{"formula": "cubic GeSi7", "sg": "P-43m", "xc": "PBEsol", "volume of the unit cell (8 atoms) [Å³]": 165.4}
{"formula": "monoclinic Na3AgNp2Te6", "sg": "C2/m", "xc": "r2SCAN+rVV10", "volume of the unit cell [Å³]": 739.7, "number of atoms in the cell": 24}
{"formula": "Mo2AlN", "sg": "P63/mmc", "xc": "PET-OMat-S (machine-learned potential)", "volume of the unit cell (8 atoms) [Å³]": 102.9}
{"formula": "monoclinic LiAgIn2S4", "sg": "Pc", "xc": "r2SCAN+rVV10", "volume of the unit cell [Å³]": 373.9, "number of formula units Z": 2}
{"formula": "orthorhombic CoPtGeSi", "sg": "Pmc21", "xc": "PBEsol", "volume of the unit cell [Å³]": 109.4, "number of formula units Z": 2}
{"formula": "tetragonal SnCdS2", "sg": "P4mm", "xc": "LDA", "volume of the unit cell [Å³]": 90.32, "number of formula units Z": 1}
{"formula": "tetragonal UAsS", "sg": "I4/mmm", "xc": "r2SCAN", "volume of the unit cell [Å³]": 257.3, "number of atoms in the cell": 12}
{"formula": "monoclinic Sr11Ta3O18", "sg": "C2/c", "xc": "r2SCANh", "volume of the unit cell [Å³]": 1974, "number of formula units Z": 4, "volume per atom [Å³]": 15.42}
{"formula": "tetragonal RuIn3", "sg": "P42/mnm", "xc": "BEEF-vdW", "volume of the unit cell (Z = 4) [Å³]": 377.3}
{"formula": "orthorhombic LiAgO", "sg": "Cmmm", "xc": "PBEsol", "volume of the unit cell (12 atoms) [Å³]": 142.6}
{"formula": "tetragonal RbMgBi", "sg": "P4/nmm", "xc": "PET-MAD-S 1.6 (machine-learned potential)", "volume of the unit cell [Å³]": 214.3, "number of formula units Z": 2}
{"formula": "monoclinic ZrTiN2", "sg": "C2/m", "xc": "SCAN+rVV10", "volume of the unit cell [Å³]": 86.01, "number of formula units Z": 2}
{"formula": "rhombohedral Lu2SnC", "sg": "R-3m", "xc": "PBEsol", "volume of the unit cell (hexagonal axes) [Å³]": 239.4, "number of formula units Z": 3, "volume per atom [Å³]": 19.95}
{"formula": "CaSn2Te3", "sg": "Immm", "xc": "r2SCAN", "volume of the unit cell (Z = 2) [Å³]": 392.6}
{"formula": "trigonal Nb2S3Se", "sg": "P3m1", "xc": "LDA", "volume of the unit cell [Å³]": 114.9, "number of formula units Z": 1, "volume per atom [Å³]": 19.16}
{"formula": "tetragonal Ru6Zn2Si3Ge", "sg": "I4mm", "xc": "MACE-MPA-0 (machine-learned potential)", "volume of the unit cell (24 atoms) [Å³]": 316.8}
{"formula": "monoclinic SO2", "sg": "Cc", "xc": "rev-vdW-DF2", "volume of the unit cell [Å³]": 440.2, "number of atoms in the cell": 24, "volume per atom [Å³]": 18.34}
{"formula": "orthorhombic ScNi4Al", "sg": "Cmmm", "xc": "HSE06", "volume of the unit cell (Z = 2) [Å³]": 156.2, "volume per atom [Å³]": 13.02}
{"formula": "rhombohedral Y2Zr2Rh3", "sg": "R-3m", "xc": "PET-OMat-S (machine-learned potential)", "volume of the unit cell (hexagonal axes, Z = 3) [Å³]": 449.5, "volume per atom [Å³]": 21.41}
{"formula": "monoclinic Ta5W", "sg": "P2/m", "xc": "PBEsol", "volume of the unit cell (Z = 1) [Å³]": 103.5}
{"formula": "hexagonal RbPt2S2", "sg": "P-6m2", "xc": "HSEsol", "volume of the unit cell (Z = 2) [Å³]": 249.9}
{"formula": "tetragonal CuInSnSe4", "sg": "I-4", "xc": "r2SCAN+rVV10", "volume of the unit cell (14 atoms) [Å³]": 368.6, "volume per atom [Å³]": 26.33}
{"formula": "cubic AgSnBi", "sg": "F-43m", "xc": "PBEsol", "volume of the unit cell [Å³]": 318.1, "number of atoms in the cell": 12}
{"formula": "tetragonal TiMo7", "sg": "P4/mmm", "xc": "HSE06", "volume of the unit cell (8 atoms) [Å³]": 123.1}
{"formula": "tetragonal LuTaO4", "sg": "I-4m2", "xc": "MACE-MPA-0 (machine-learned potential)", "volume of the unit cell [Å³]": 173.4, "number of formula units Z": 2}
{"formula": "trigonal Fe5Ge", "sg": "P-3m1", "xc": "PBEsol", "volume of the unit cell [Å³]": 66.79, "number of formula units Z": 1}
{"formula": "monoclinic TaNbO5", "sg": "Pm", "xc": "r2SCAN", "volume of the unit cell (Z = 1) [Å³]": 96.85}
{"formula": "monoclinic K3TlTh2Se6", "sg": "C2/m", "xc": "r2SCAN+rVV10", "volume of the unit cell [Å³]": 765.6, "number of atoms in the cell": 24}
{"formula": "monoclinic KCu3Te2", "sg": "C2/m", "xc": "r2SCAN+rVV10", "volume of the unit cell (24 atoms) [Å³]": 547.2}
{"formula": "V2GeSn", "sg": "R3m", "xc": "SevenNet-0 (machine-learned potential)", "volume of the unit cell (hexagonal axes, 12 atoms) [Å³]": 233.2}
{"formula": "Ag3Al", "sg": "Fm-3m", "xc": "EAM (force field)", "volume of the unit cell (16 atoms) [Å³]": 283.8}
{"formula": "rhombohedral RaAlInBr6", "sg": "R3", "xc": "rev-vdW-DF2", "volume of the unit cell (hexagonal axes, 27 atoms) [Å³]": 1025}